First-principles data

Q: What does DFT-r2SCAN give for AuAg3In (No. 160)?
A: The cell volume (hexagonal axes, Z = 3) is 279.3 Å³.

Task: estimate the DFT-PBEsol result for CaSeO3 (No. 14).
Answer: unit-cell volume (Z = 4) 280.5 Å³